Calculated properties

r2SCAN+rVV10 predicts that C11H11NO3 in P-1 has a ΔE_hull of 193 meV atom⁻¹, a cohesive energy per atom of 5.02 eV atom⁻¹ and a D_calc of 1.45 g/cc.
DFT (r2SCAN) predicts that Ni3Sb2Te2 in C2/m has a 44 component of the elastic stiffness tensor in Voigt notation of 42.0 GPa, a 55 component of the elastic stiffness tensor in Voigt notation of 43.8 GPa, a 66 component of the elastic stiffness tensor in Voigt notation of 40.4 GPa, a 15 component of the elastic stiffness tensor in Voigt notation of -17.2 GPa, a 25 component of the elastic stiffness tensor in Voigt notation of -1.5 GPa and a 35 component of the elastic stiffness tensor in Voigt notation of -8.5 GPa.
DFT (LDA) gives CsF₆KSb in P3m1 a volume per atom of 16.1 Å³ per atom.
DFT (r2SCAN) gives GeIn₄Mg₄ in Cm a DOS near E_F (about ±0.2 eV) of 0.376 states/eV per atom.
DFT (r2SCAN) predicts that C₆CuFeN₆Rb₂ in I4/mmm (remark: has imaginary modes; without LO-TO splitting) has a highest-frequency Γ mode without LO–TO splitting of 2210 cm⁻¹.
DFT (r2SCAN) predicts that Cu12AuGa3 in P4/mmm has a calculated band gap including spin-orbit coupling of 0.00 eV.
r2SCAN+rVV10 gives amorphous Si89Al11 oxynitride with 35% N (remark: a learned potential made the glass; this method failed its lab check; its conductivities tend to be low) a thermal conductivity (Allen-Feldman, 600 K) of 1.32 W/(m·K).
r2SCAN+SOC predicts that Ag₃Se₃Y in R3̄ (remark: The undoped crystal's own electrons and holes change the coefficient by 10 μV/K or more up to 10¹⁸ per cm³ at 900 K, and the second set's often at heavier doping and lower temperature too. Those values hang on the gap, and on giving electrons and holes the same relaxation time. r2SCAN usually makes a gap too narrow. HSE06 gives these bands a gap of 1.49 eV) has an undoped a-axis Seebeck coefficient at 600 K of -593 μV K⁻¹, an undoped a-axis Seebeck coefficient at 900 K of -402 μV K⁻¹, a Seebeck tensor component S_cc at 600 K without doping of -579 μV K⁻¹ and a Seebeck tensor component S_cc at 900 K without doping of -403 μV K⁻¹.
r2SCAN+rVV10 with HSE06 band edges predicts that Te on the Cd site in ordered Cd₀.₅Zn₀.₅Te in P3m1 (growth conditions giving the lowest defect formation energy) (remark: further charges may be stable) has a formation energy at the VBM for charge state +2 of 1.01 eV, a formation energy at the VBM for charge state +1 of 1.11 eV, a formation energy at the VBM for charge state 0 of 1.55 eV, a formation energy at the VBM for charge state -1 of 2.76 eV and a formation energy at the VBM for charge state -2 of 3.84 eV.
DFT (r2SCAN) predicts that ordered Hg₀.₅Cd₀.₅Te in Pbam has a ΔH_f of -0.36 eV atom⁻¹.
DFT (r2SCAN) gives Ag₂Yb in Imma a volume-specific absorption cross-section σ_abs/V of a small sphere in H₂O (400–700 nm) of 25 μm²/μm³ and a volume-specific absorption cross-section σ_abs/V of a small sphere in H₂O (700–1350 nm) of 4.9 μm²/μm³.
DFT (r2SCAN) gives BaLa₃ in P4/mmm a magnetic moment of 0.00 μB/atom.
DFT (r2SCAN) predicts that Ti4Nb3Pt2 in P-3m1 has a volume per atom of 16.2 Å³ per atom.
r2SCAN+rVV10 gives the SiO₂(100) [P4₁2₁2]/rock-salt LiF(100) interface a shortest interatomic distance across the interface of 1.65 Å.
MACE-MPA-0 (machine-learned potential) predicts that AuCuSn₂U₂ in P6̄m2 (m/n superlattice, m = 1, n = 1) has a G_H of 30.30 GPa, a VRH Young's modulus of 82.19 GPa, a maximum zone-centre phonon frequency ω_max of the modelled cell of 130.0 cm⁻¹, a polycrystalline Poisson's ratio ν (Hill average) of 0.356, a longitudinal wave velocity of the polycrystalline aggregate of 3.274 km/s and an aggregate shear-wave velocity V_S of 1.547 km/s.
r2SCAN+rVV10 predicts that the (100) face of bismuth sulphide (Bi₂S₃) in Pnma has a surface ionisation energy I at the semilocal level of 5.75 eV and a depth of the conduction band minimum below the vacuum level in semilocal DFT of 4.24 eV.
DFT (r2SCAN) predicts that Br₂CrFGa in P4/mmm (collinear AFM, moments changing sign from one (100) plane to the next) (remark: doubtful: it includes the strain energy of another functional's geometry) has an energy referenced to the state obtained from a ferromagnetic (FM) initial guess of 54.96 meV per Cr atom.
DFT (r2SCAN) predicts that AuInTi in F4̄3m (temp. 300 K) has a third-order anharmonic force in classically sampled thermal configurations as a percent of the harmonic force of 17, a percent of heat-carrying phonon scattering due to four-phonon processes of 7 and a coherence contribution to lattice thermal conductivity in percent of 1.
PET-OMAD-S (machine-learned potential) predicts that As₂CaSrZn in Cmc2₁ (+0.8% isotropic strain within the (100) plane) has a volume per atom of 24.6 Å³ per atom.
DFT-PBEsol gives the AgAuLaPd(112̄0) surface in R3m (11.5 Å thick layer) a surface energy σ of 1.10 J m-2.
r2SCAN+rVV10 gives LaSe₂Sr in R3̄m a volume per atom of 29.0 Å³ per atom.
DFT (r2SCAN) gives LaZn3P3 in P63/m an abs(C_Q) for Zn of 34.8 MHz, a Zn NQR frequency ν_NQR (highest line) of 10.4 MHz, a phosphorus electric field gradient (V_zz) of -2.63 ×10²¹ V/m² and a P quadrupolar asymmetry parameter η_Q of 0.83.
r2SCAN+rVV10 gives Ag₃SbSe₄ in Pmn2₁ a m_e*[100] of 0.13 mₑ, an electron m* (∥ c) of 0.15 mₑ and a conduction-band effective mass along b of 0.17 mₑ.
r2SCAN+rVV10 with HSE06 band edges predicts that a native Ag interstitial in chalcopyrite silver indium ditelluride (growth conditions giving the lowest defect formation energy) has a defect formation energy at mid-gap of 0.68 eV.
r2SCAN+rVV10 gives F₂NpO₄P in Pmmn a 6d orbital population per Np atom (occupied states) of 1.4, an occupied Np 6d band center relative to the valence band maximum of -4.98 eV, a 5f orbital population per Np atom (occupied states) of 3.5, an occupied Np 5f band center relative to the valence band maximum of -2.05 eV, a 3p orbital population per P atom (occupied states) of 1.0 and an occupied P 3p band center relative to the valence band maximum of -6.06 eV.
hybrid DFT (HSE06) gives ordered Ba₀.₂₅Sr₀.₇₅NiSi in I4mm (+0.75% isotropic strain within the (100) plane) a DOS near E_F (about ±0.4 eV) of 0.519 states/eV per atom, a strain energy of 0.605 meV atom⁻¹ and a mean in-plane stress σ_∥ (positive = tensile) of 0.498 GPa.
PBEsol+SOC gives Ir₂Rh in I4/mmm (using the RhCu₂ cell parameters) a calculated VBM–CBM gap of 0.00 eV.
hybrid DFT (HSE06) gives HgIn₄Te₃ in Pmn2₁ a calculated band gap including spin-orbit coupling of 0.00 eV.
r2SCAN+rVV10 gives CsSnAsBr6 in P312 a ΔE_hull of 120 meV atom⁻¹, a cohesive energy per atom of 2.69 eV atom⁻¹, a D_calc of 3.70 g/cc and an E_form (SOC) of -0.885 eV atom⁻¹.
DD-RSH-CAM predicts that interstitial O in Ba4Nb2O9 in P63/m (remark: further charges may be stable) has an ε(0/2-) − E_v of 3.57 eV and an E_c − ε(0/2-) of 3.16 eV.
hybrid DFT (HSE06) gives Ca₅Ga₆O₁₄ in Cmc2₁ a calculated smallest direct band-gap energy E_g,dir of 4.90 eV, a D_calc of 4.10 g/cc and an energy relative to the most stable decomposition products of -2 meV atom⁻¹.
PET-OMAD-S (machine-learned potential) gives C₆Mo₃TiV₂ in P3m1 a lowest optical phonon frequency at Γ (imaginary shown as negative) of 49.06 cm⁻¹.